At the PBEsol+DMFT level, Zr2TiZn3 (P4/mmm) shows an electronic specific heat coefficient of 2.964 mJ/(mol K²).
At the PBEsol+DMFT level, LaNi2Ga2 (I4/mmm) shows an electronic specific heat coefficient of 13.215 mJ/(mol K²).
At the PBEsol+DMFT level, RhCuTe4 (P2/m) (at 2 GPa) shows an electronic specific heat coefficient of 5.706 mJ/(mol K²).
According to PBEsol+DMFT, a two-dimensional crystal of NbFeS5 (P2_1/m) (1-layer slab) has an electronic specific heat coefficient of 23.625 mJ/(mol K²).
At the PBEsol+DMFT level, Nb3B4 (Immm) shows an electronic specific heat coefficient of 5.201 mJ/(mol K²).
According to PBEsol+DMFT, Cr3GaC2 (P6_3/mmc) has an electronic specific heat coefficient of 30.288 mJ/(mol K²).
At the PBEsol+DMFT level, Sc3CoIn2 (P4/mmm) (pressurized to 5 GPa) shows an electronic specific heat coefficient of 13.590 mJ/(mol K²).
According to PBEsol+DMFT, TaRh2Al (P4/mmm) has an electronic specific heat coefficient of 4.700 mJ/(mol K²).